r2SCAN predicts that CrMnFe (P3m1) has a μ_0M_s of 1.15 T and a spin polarization at the Fermi level of 0.0 %.

r2SCAN predicts that hexagonal gadolinium indate has a μ_0M_s of 0.38 T.

r2SCAN predicts that Ca2PtGa (P21/m) has a μ_0M_s of 0.029 T and a spin polarization at the Fermi level of 7 %.

r2SCAN gives Sc2Ti3Ge4 (P21/c) a μ_0M_s of 0.12 T and a spin polarization at the Fermi level of 1 %.

r2SCAN predicts that Ca6P2NS (P21/c) has a μ_0M_s of 0.049 T and a spin polarization at the Fermi level of 99 %.